First-principles data

Calculations on Cu<sub>3</sub>Nb<sub>2</sub>S<sub>8</sub> (space group P-3m1) with r2SCAN+D3(BJ) yield a unit-cell volume of 278.3 Å³ and a number of atoms in the cell of 13.

With r²SCAN, we obtain for Mg<sub>2</sub>Sc<sub>3</sub>N<sub>4</sub> (space group R-3m) a cell volume (hexagonal axes, 27 atoms) of 343.4 Å³.

With r2SCAN+rVV10, we obtain for IrClF<sub>4</sub> (space group P2<sub>1</sub>) a conventional cell volume (Z = 2) of 199.3 Å³.

Calculations on Lu5Te7 (space group C2/m) with r²SCAN yield a conventional cell volume of 732.0 Å³ and a number of formula units Z of 2.

With r²SCAN, we obtain for V6IrSi (space group Pm-3) a unit cell volume of 105.1 Å³, a number of atoms in the cell of 8 and a volume per atom of 13.14 Å³.

With vdW-DF3-opt2, we obtain for Pb2SiO4 (space group I4/mmm) a cell volume V (14 atoms) of 179.5 Å³.

With r2SCAN+SOC, we obtain for TiRh<sub>2</sub>Al<sub>3</sub> (space group P4/mmm) a unit cell volume (6 atoms) of 85.15 Å³.

Calculations on laitakarite (Bi<sub>4</sub>Se<sub>3</sub>) (space group R-3m) with vdW-DF3-opt1 yield a volume of the unit cell (hexagonal axes) of 629.6 Å³, a number of atoms in the cell of 21 and a volume per atom of 29.98 Å³.